Simulation summary

- Rh5IrPt4 [P4/mmm]: r2SCAN meta-GGA magnetic moment 1.48 μB/formula unit
- CsTlNi2Mo3O12 [P213]: r2SCAN+U (remark: the magnetic order is undecided) magnetic moment 0.00 μB/formula unit
- BaPbAl₄O₈ [Pmn2₁]: r2SCAN meta-GGA magnetic moment 0.00 μB/formula unit
- KGeF₅ [P2₁2₁2₁]: r2SCAN meta-GGA magnetic moment 0.00 μB/formula unit
- Li₂CaAmH₆ [Fm3̄m]: r2SCAN meta-GGA magnetic moment 7.0 μB/formula unit
- Ag₂AuPS₄ [C2]: r2SCAN+rVV10 magnetic moment 0.00 μB/formula unit
- Li₂Fe₄MoO₈ [C2/m]: r2SCAN+U magnetic moment 16.00 μB/formula unit
- YScRu2 [Fm-3m]: r2SCAN meta-GGA magnetic moment 0.00 μB/formula unit
- K4Cu3(HAsO4)2(AsO4)2 [P21/c]: r2SCAN meta-GGA magnetic moment 0.00 μB/formula unit
- SrIrFe [Imma]: DFT (PBEsol) (remark: another spin order may be lower) magnetic moment 2.59 μB/formula unit
- Ag2ScSbO5 [C2/c]: r2SCAN+rVV10 magnetic moment 0.00 μB/formula unit
- Li₈U₃N₈ [I4̄m2]: r2SCAN meta-GGA magnetic moment 1.00 μB/formula unit